Calculated properties

Ti4AlSiC2 (space group P-6m2, No. 187)
functional: PBEsol+DMFT
electronic specific-heat coefficient γ: 7.744 mJ/(mol K²)

WRuGe2 (space group Fm-3m, No. 225)
functional: PBEsol+DMFT
electronic specific-heat coefficient γ: 11.584 mJ/(mol K²)

(100) Ta2MoGa2 surface (space group P4/mbm, No. 127), 6.7 Å film
functional: PBEsol+DMFT
electronic specific-heat coefficient γ: 11.190 mJ/(mol K²)

(110) Ti5NbCo4 surface (space group P4/mmm, No. 123), 6.3 Å film
functional: PBEsol+DMFT
electronic specific-heat coefficient γ: 35.46 mJ/(mol K²)